First-principles data

Calculations on RbGaBiH (space group #156) with MACE-MPA-0 (machine-learned potential) yield a unit-cell volume of 113.4 Å³ and a number of formula units Z of 1.
With PBEsol, we obtain for ScCu₄As₂ (space group #136) a unit-cell volume (14 atoms) of 200.4 Å³ and a volume per atom of 14.32 Å³.
With r2SCANh, we obtain for InAlP₂ (space group #122) a unit-cell volume of 364.5 Å³ and a number of formula units Z of 4.
Calculations on NaAuI2 (space group P63/mmc) with r2SCAN yield a unit-cell volume of 334.0 Å³ and a number of atoms in the cell of 8.
Calculations on Ni₂AlAs (space group #31) with LDA yield a unit-cell volume (8 atoms) of 100.7 Å³.
Calculations on Ta4In (space group I4/m) with r2SCAN yield a unit-cell volume (Z = 2) of 187.9 Å³.
Calculations on KLiIn₂O₄ (space group #63) with r2SCAN yield a unit-cell volume of 403.8 Å³ and a number of formula units Z of 4.
Calculations on YSc₂Al₂N₅ (space group #160) with MACE-MPA-0 (machine-learned potential) yield a unit-cell volume (hexagonal axes) of 327.0 Å³, a number of atoms in the cell of 30 and a volume per atom of 10.90 Å³.
With SCAN, we obtain for Si₄Ge₃C (space group #215) a unit-cell volume (Z = 1) of 143.0 Å³ and a volume per atom of 17.88 Å³.
With r2SCAN+U+rVV10, we obtain for NiSb3O6 (space group Pbam) a unit-cell volume of 1246 Å³, a number of formula units Z of 8 and a volume per atom of 15.57 Å³.
With r2SCAN+U, we obtain for 4H-BaMnO3 (space group P63/mmc) a unit-cell volume of 254.8 Å³, a number of atoms in the cell of 20 and a volume per atom of 12.74 Å³.
With r2SCAN+rVV10, we obtain for Sr₂PdGa (space group #160) a unit-cell volume (hexagonal axes) of 399.5 Å³ and a number of atoms in the cell of 12.